According to r²SCAN, Hf2Cu4ZnAl (space group P-3m1, no. 164) has an electrons per atom (filled shells, Al 3p) of 2.8 and a band centre from the Fermi level (filled shells, Al 3p) of -3.08 eV.
At the r2SCAN+rVV10 with HSE06 band edges level, MgGeAs2 (110) on tetragonal BaTiO3 (110) shows a valence offset (film less substrate) of 3.27 eV and a conduction offset (film less substrate) of 1.50 eV.
According to r²SCAN, Fe2TiO5 (space group C2/c, no. 15) has a mean spins with what they induce (Fe) of 4.75 μB.
According to GW (G0W0 from HSE06), GaBPAs (space group Pmm2, no. 25) has a computed band gap of 1.14 eV.